We ran HSE06 on Si on Al's site in alpha-Al2O3 in R-3c (remark: some electrons of Si_Al(-2) may be the host's own) and found that its total magnetic moment in charge state -2 is 1 μB. We ran HSE06 on the (Be_Al + S_N) complex in AlN and found that its total magnetic moment in charge state +1 is 1 μB and its total magnetic moment in charge state 0 is 0 μB. When N on O's site next to a vacancy of Cu in Cu2O in Pn-3m is calculated with HSE06, the total magnetic moment in charge state 0 is 2 μB and the total magnetic moment in charge state -1 is 1 μB. We ran HSE06 on La on Hf's site next to Sc on Hf's site in HfZrO4 in Pc (an ordered alloy) and found that its total magnetic moment in charge state -2 is 0 μB. When the (C_Si + Hf_Si) complex in alpha-quartz SiO2 in #154 is calculated with HSE06 (remark: C_Si–Hf_Si(-2) can rearrange into a lower defect; C_Si–Hf_Si(-2) has rearranged away from the named sites; the host may rearrange around C_Si–Hf_Si(-2); C_Si–Hf_Si can rearrange into a lower defect), the total magnetic moment in charge state -2 is 0 μB. We ran HSE06 on the (B_Ga + Ga_i) complex in GaN (remark: the host may rearrange around B_Ga–Ga_i(-1)) and found that its total magnetic moment in charge state -1 is 0 μB. We ran HSE06 on the (B_Si + N_C) complex in 3C-SiC and found that its total magnetic moment in charge state 0 is 0 μB. When the (C_O + F_O) complex in bixbyite In2O3 in #206 is calculated with HSE06 (remark: the host may rearrange around C_O–F_O(+5); C_O–F_O(+5) may not be converged), the total magnetic moment in charge state +5 is 0 μB. When the (As_Ge + N_O) complex in rutile GeO2 is calculated with HSE06, the total magnetic moment in charge state +1 is 1 μB and the total magnetic moment in charge state 0 is 0 μB. When the (V_Ge + V_Ge) complex in zinc-blende Si0.5Ge0.5 (an ordered alloy) is calculated with HSE06 (remark: v_Ge–v_Ge(0) can rearrange into a lower defect; another spin is within 0.1 eV), the total magnetic moment in charge state 0 is 0 μB.